Computed values

Crystal	Space group	Functional	Atomic volume at 300 K with phonon contributions (PBEsol) [A^3/atom]
NiTi<sub>2</sub>B<sub>2</sub>	Cmmm	PBEsol, at 300 K with vibrations	10.39